Task: estimate the DFT-r2SCAN result for Pt4Zn5Ga2 in P2/m, No. 10.
Answer: electric field gradient V_zz at Ga 16.6 ×10²¹ V/m², Ga-site field-gradient asymmetry parameter 0.64, Ga quadrupolar coupling constant C_Q (absolute value) 68.5 MHz and highest ν_NQR(Ga) 36.5 MHz

Q: What does DFT-r2SCAN give for FeCu5Al2 in P4/mmm, No. 123?
A: The electric field gradient V_zz at Fe is 2.15 ×10²¹ V/m² and the Fe-site field-gradient asymmetry parameter is 0.00.